Computed values

Sn2SSe3 (C2/m, #12), ordered C2/m structure with 46% unlike-atom pairs
functional: r2SCAN0
calculated band gap: 3.27 eV